First-principles data

Crystal & Symmetry & Method & Result \\
\hline
tetragonal SnRu$_2$U$_2$ & P4/mbm & r2SCAN meta-GGA & distance to the convex hull 14 meV per atom; E$_{coh}$ 5.72 eV/atom; D(E$_F$) 0.97 per eV per atom; Sommerfeld parameter γ from the bare DOS at E$_F$ 11.40 mJ/(mol K²); ρ 13.1 g/cm³; spin-orbit-corrected formation energy per atom -0.416 eV/atom \\
Rh3PdGe2 & Pmc21 & r2SCAN meta-GGA & distance to the convex hull 8 meV per atom; E$_{coh}$ 5.18 eV/atom; D(E$_F$) 0.61 per eV per atom; Sommerfeld parameter γ from the bare DOS at E$_F$ 8.64 mJ/(mol K²); ρ 10.92 g/cm³ \\
tetragonal RuMnTi$_2$ & P4/mmm & r2SCAN meta-GGA & distance to the convex hull 15 meV per atom; E$_{coh}$ 5.20 eV/atom; D(E$_F$) 0.59 per eV per atom; Sommerfeld parameter γ from the bare DOS at E$_F$ 5.60 mJ/(mol K²); ρ 7.46 g/cm³ \\
Ca2Pt3Ge & R-3m & r2SCAN meta-GGA & distance to the convex hull 5 meV per atom; E$_{coh}$ 5.18 eV/atom; D(E$_F$) 0.45 per eV per atom; Sommerfeld parameter γ from the bare DOS at E$_F$ 6.36 mJ/(mol K²); ρ 11.06 g/cm³; spin-orbit-corrected formation energy per atom -0.975 eV/atom \\